With MS-B86bl, we obtain for Al2 B2 Nb3 W1 (P3m1) a unit cell volume of 118.7 Å³ and a number of atoms in the cell of 8.
Calculations on Bi2 Hg1 O2 Se2 (C2/m) with HSE06+D3 yield a unit cell volume of 286.2 Å³, a number of atoms in the cell of 14 and a volume per atom of 20.44 Å³.
With PBEsol, we obtain for Cu1 Hg3 S4 (Pmm2) a unit cell volume of 182.9 Å³ and a number of formula units Z of 1.
Calculations on In1 Nb2 Ti1 (P4₂/mmc) with r2SCAN yield a unit cell volume of 147.7 Å³, a number of atoms in the cell of 8 and a volume per atom of 18.46 Å³.
With r²SCAN+rVV10, we obtain for 1T-TiSe₂ a unit cell volume of 66.08 Å³ and a number of formula units Z of 1.
Calculations on Lu1 O4 Ta1 (P2₁/c) with SevenNet-0 (machine-learned potential) yield a unit cell volume of 300.4 Å³, a number of atoms in the cell of 24 and a volume per atom of 12.52 Å³.
With r²SCAN+rVV10, we obtain for PbGe5O12 (P-31m) a unit cell volume (Z = 1) of 177.5 Å³ and a volume per atom of 9.860 Å³.
With HSE06, we obtain for Ag1 Al6 Cu5 P20 Se4 Si11 (P1) a unit cell volume of 908.0 Å³, a number of atoms in the cell of 47 and a volume per atom of 19.32 Å³.
Calculations on LaU3As4 (Pm-3m) with PBEsol yield a unit cell volume of 194.3 Å³ and a number of formula units Z of 1.
With r2SCAN, we obtain for Ga3 In5 Ir4 (P4̄3m) a unit cell volume (12 atoms) of 237.5 Å³ and a volume per atom of 19.79 Å³.
Calculations on Mg3 O4 Zn1 (P4/mmm) with SevenNet-l3i5+D3(BJ) (machine-learned potential) yield a unit cell volume (8 atoms) of 75.88 Å³ and a volume per atom of 9.485 Å³.
With r²SCAN+rVV10, we obtain for H2 Mn1 Ni1 O4 (C2/m) a unit cell volume (16 atoms) of 135.4 Å³.
With GFN1-xTB (tight binding), we obtain for Pb6CdTe7 (I4/mmm) a unit cell volume of 842.5 Å³ and a number of formula units Z of 2.
With SCAN, we obtain for LaYO3 (R-3) a unit cell volume (hexagonal axes, Z = 6) of 477.9 Å³.
Calculations on Hg3 Se5 Te1 Zn3 (P3m1) with HSE06 yield a unit cell volume (12 atoms) of 327.0 Å³ and a volume per atom of 27.25 Å³.
With PET-OMAD-S (machine-learned potential), we obtain for SrCd2Ga2 (I4/mmm) a unit cell volume (Z = 2) of 226.9 Å³ and a volume per atom of 22.69 Å³.
Calculations on Mg2 Sc1 Zn1 (P4mm) with MACE-MPA-0 (machine-learned potential) yield a unit cell volume (4 atoms) of 81.92 Å³.
Calculations on TaNbNi8Al2 (P-4m2) with PBEsol yield a unit cell volume of 144.6 Å³ and a number of formula units Z of 1.
Calculations on Ir2 Pd1 (I4/mmm) with SCAN yield a unit cell volume of 84.04 Å³ and a number of atoms in the cell of 6.
With LDA, we obtain for WC-type NbN a unit cell volume (Z = 1) of 21.09 Å³.
With PET-MAD-S 1.6+D3(BJ) (machine-learned potential), we obtain for Mg5 O6 Zn1 (Amm2) a unit cell volume (24 atoms) of 261.7 Å³.
With r2SCAN, we obtain for Au2CuAl3 (P-3m1) a unit cell volume of 91.73 Å³ and a number of atoms in the cell of 6.
Calculations on Cu4 Mo1 Pt6 W1 (I4/mmm) with SevenNet-0 (machine-learned potential) yield a unit cell volume of 347.2 Å³ and a number of formula units Z of 2.
Calculations on AcOsSi (P4/nmm) with r2SCAN yield a unit cell volume (Z = 2) of 141.8 Å³.
Calculations on Nb3W5 (C2) with SevenNet-l3i5 (machine-learned potential) yield a unit cell volume (Z = 2) of 268.3 Å³ and a volume per atom of 16.77 Å³.
With PBEsol, we obtain for Ag2 La1 Na1 Zn2 (Cm) a unit cell volume of 255.8 Å³ and a number of atoms in the cell of 12.
With MS2, we obtain for B6 Br1 K3 O10 (R3m) a unit cell volume (hexagonal axes, Z = 3) of 783.6 Å³.
With r2SCAN, we obtain for Al1 Ca1 Ga3 (I4mm) a unit cell volume (10 atoms) of 202.1 Å³ and a volume per atom of 20.21 Å³.
With BEEF-vdW, we obtain for Mg2 Pd3 Sc1 (P4/mmm) a unit cell volume (6 atoms) of 103.4 Å³.
Calculations on Ge1 N6 Ti2 W1 (Cc) with r2SCAN yield a unit cell volume of 444.0 Å³ and a number of atoms in the cell of 40.
With PBE+D3(BJ), we obtain for As1 P2 Sc1 Tl2 (P6̄m2) a unit cell volume of 168.4 Å³ and a number of atoms in the cell of 6.
Calculations on Hg1 Pb4 S5 (I4/mmm) with r2SCAN yield a unit cell volume (Z = 2) of 520.5 Å³.